Simulation summary

rutile magnesium difluoride (P4_2/mnm) was studied in PBE, where its cell volume (Z = 2) equals 68.10 Å³.

PdNi3Si4 (Pmc21) was studied in SevenNet-l3i5 (machine-learned potential), where its volume of the conventional unit cell equals 207.3 Å³ and its number of formula units Z equals 2.

Within PBE, monoclinic NaGaSi2O6 (C2/c) is found to have a cell volume of 436.8 Å³ and a number of formula units Z of 4.

Within PET-MAD-S 1.6 (machine-learned potential), tetragonal Ta2Al3 (P4/m) is found to have a cell volume V of 161.3 Å³ and a number of formula units Z of 2.

Within PBEsol, orthorhombic TiTa2Ge6 (C222) is found to have a unit cell volume of 281.8 Å³ and a number of atoms in the cell of 18.

Within MACE-MPA-0 (machine-learned potential), Ni2Pd2Cu (Cmcm) is found to have a conventional cell volume of 260.8 Å³ and a number of formula units Z of 4.

trigonal MgAl2TiO6 (P-3m1) was studied in r²SCAN, where its volume of the conventional unit cell equals 111.1 Å³, its number of atoms in the cell equals 10 and its volume per atom equals 11.11 Å³.

Within r²SCAN, orthorhombic Y3O4Br (Cmcm) is found to have a volume of the unit cell (Z = 4) of 553.3 Å³.

Within r2SCAN+rVV10, trigonal GaAlNSb (P3m1) is found to have a cell volume of 75.28 Å³, a number of atoms in the cell of 4 and a volume per atom of 18.82 Å³.

Within SCAN, tetragonal ordered Sn0.25Si0.75 (P-4m2) is found to have a volume of the unit cell of 92.91 Å³, a number of atoms in the cell of 4 and a volume per atom of 23.23 Å³.

cubic trilithium bismuthide was studied in PET-OMAD-S (machine-learned potential), where its cell volume V (16 atoms) equals 294.2 Å³.

Within LAK, trigonal CaRhO6Br (P312) is found to have a unit cell volume (9 atoms) of 112.7 Å³.

orthorhombic Ag6InBi (Pmm2) was studied in PET-MAD-S 1.6 (machine-learned potential), where its cell volume equals 156.4 Å³ and its number of formula units Z equals 1.

Within PBEsol+D3(BJ), trigonal CdHgSSe (P3m1) is found to have a unit cell volume of 311.8 Å³ and a number of formula units Z of 3.

Within PBEsol, Ba2Ca2Cd2AsPBi2 (Cm) is found to have a unit-cell volume of 601.9 Å³, a number of atoms in the cell of 20 and a volume per atom of 30.10 Å³.

Within HISS, WSe3 (Im-3) is found to have a cell volume V (32 atoms) of 699.5 Å³.